Formula	Symmetry	System	Functional	Remark	Result
Ag$_{3}$Pt	#221	at 4 GPa	SevenNet-l3i5 (machine-learned potential)	-	lowest zone-centre optic mode frequency (negative when imaginary) 118.6 1/cm
double perovskite Ca2FeOsO6	P21/c	(10-1) surface, ending in half a plane of O over half a plane of O, O, Ca2FeOs, O, 2 O, 2 O and O, from the bulk band edges	r2SCAN+U	-	VBM depth below vacuum 5.0 eV
Heusler TiMnCo2	Fm-3m	-	r2SCAN	-	rigidity modulus 97 GPa; E 243 GPa
zircon-type ScAsO4	I41/amd	Cl on O's site, in the growth that favours it most	r2SCAN with HSE06 band edges	-	formation energy (E$_{F}$ = E$_{g}$/2) 2.70 eV
ordered Pb$_{3}$Mo$_{0.5}$W$_{1.5}$O$_{9}$	#146	-	DSH	-	calculated min. direct gap 4.422 eV
NiTi$_{6}$P$_{2}$	#189	-	r2SCAN	-	reflectance at a wavelength of 450 nm 49 %; reflectance at a wavelength of 550 nm 53 %; reflectance at a wavelength of 633 nm 58 %; reflectance at a wavelength of 650 nm 58 %
Na2Ta4O11	R-3c	interstitial Ta	r2SCAN with HSE06 band edges	further charges may be stable	transition level (5+/3+) above E$_{v}$ 3.68 eV; transition level (5+/3+) below E$_{c}$ 1.33 eV; transition level (3+/+) above E$_{v}$ 4.10 eV; transition level (3+/+) below E$_{c}$ 0.91 eV
TiGa$_{4}$O$_{8}$(20$\bar{1}$)	#12	-	r2SCAN	-	VBM depth below vacuum 8.2 eV